Simulation summary

When Ti2PdPt (P4/mmm) is calculated with r²SCAN, the reflectivity at 450 nm is 48 %, the reflectivity at 550 nm is 52 %, the reflectivity at 633 nm is 60 % and the reflectivity at 650 nm is 61 %. We ran r²SCAN on Cs3KS2 (P-4m2) and found that its harmonic mean of the directional hole effective masses is 2.204 mₑ and its highest zone-center phonon frequency of the computed cell is 176.6 cm⁻¹.